Calculated properties

Within DFT (r2SCAN), K3Cd2SbO6 [C2/m] is found to have a cadmium electric field gradient (Vzz) of 7.90 ×10²¹ V/m², an asymmetry parameter of the electric field gradient at Cd of 0.12, an antimony electric field gradient (Vzz) of 2.06 ×10²¹ V/m², an asymmetry parameter of the electric field gradient at Sb of 0.10, a modulus of the antimony nuclear quadrupole coupling e²Qq/h of 27.1 MHz and a maximum antimony nuclear quadrupole resonance (NQR) frequency of 8.10 MHz.

ZrAs8O18 [C2/c, #15] was studied in DFT (r2SCAN), where its zirconium electric field gradient (Vzz) equals -5.35 ×10²¹ V/m², its asymmetry parameter of the electric field gradient at Zr equals 0.11, its modulus of the zirconium nuclear quadrupole coupling e²Qq/h equals 22.8 MHz and its maximum zirconium nuclear quadrupole resonance (NQR) frequency equals 6.81 MHz.

C25H20Cl4O8S4Si [I-4, #82] was studied in r²SCAN+rVV10, where its chlorine electric field gradient (Vzz) equals 40.5 ×10²¹ V/m², its asymmetry parameter of the electric field gradient at Cl equals 0.02, its modulus of the chlorine nuclear quadrupole coupling e²Qq/h equals 80.1 MHz and its maximum chlorine nuclear quadrupole resonance (NQR) frequency equals 40.0 MHz.

Within r²SCAN+U, PdCrSbO6 [P42nm, #102] is found to have a chromium electric field gradient (Vzz) of 1.38 ×10²¹ V/m², an asymmetry parameter of the electric field gradient at Cr of 0.49, a modulus of the chromium nuclear quadrupole coupling e²Qq/h of 5.00 MHz, a maximum chromium nuclear quadrupole resonance (NQR) frequency of 2.60 MHz, an antimony electric field gradient (Vzz) of -5.63 ×10²¹ V/m² and an asymmetry parameter of the electric field gradient at Sb of 0.86.

cesium sodium magnesium arsenide (CsNaMg2As2) [P4mm, #99] was studied in r²SCAN+rVV10, where its cesium electric field gradient (Vzz) equals -4.83 ×10²¹ V/m², its asymmetry parameter of the electric field gradient at Cs equals 0.00, its modulus of the cesium nuclear quadrupole coupling e²Qq/h equals 0.401 MHz, its maximum cesium nuclear quadrupole resonance (NQR) frequency equals 0.086 MHz, its sodium electric field gradient (Vzz) equals 1.32 ×10²¹ V/m² and its asymmetry parameter of the electric field gradient at Na equals 0.00.

cesium rubidium platinum oxide (Cs2Rb2PtO4) [C2/m, #12] was studied in DFT (r2SCAN), where its cesium electric field gradient (Vzz) equals 15.4 ×10²¹ V/m², its asymmetry parameter of the electric field gradient at Cs equals 0.67, its modulus of the cesium nuclear quadrupole coupling e²Qq/h equals 1.27 MHz, its maximum cesium nuclear quadrupole resonance (NQR) frequency equals 0.260 MHz, its rubidium electric field gradient (Vzz) equals 7.91 ×10²¹ V/m² and its asymmetry parameter of the electric field gradient at Rb equals 0.80.

Within DFT (r2SCAN), KNa4CuO2Te [P4/mmm, #123] is found to have an oxygen electric field gradient (Vzz) of 3.49 ×10²¹ V/m², an asymmetry parameter of the electric field gradient at O of 0.00, a modulus of the oxygen nuclear quadrupole coupling e²Qq/h of 2.16 MHz, a maximum oxygen nuclear quadrupole resonance (NQR) frequency of 0.648 MHz, a tellurium electric field gradient (Vzz) of 17.4 ×10²¹ V/m² and an asymmetry parameter of the electric field gradient at Te of 0.00.

Within DFT (r2SCAN), Ce2NbWN6 [P21/c] is found to have a niobium electric field gradient (Vzz) of -3.10 ×10²¹ V/m², an asymmetry parameter of the electric field gradient at Nb of 0.58, a modulus of the niobium nuclear quadrupole coupling e²Qq/h of 24.0 MHz, a maximum niobium nuclear quadrupole resonance (NQR) frequency of 3.88 MHz, a tungsten electric field gradient (Vzz) of -8.59 ×10²¹ V/m² and an asymmetry parameter of the electric field gradient at W of 0.46.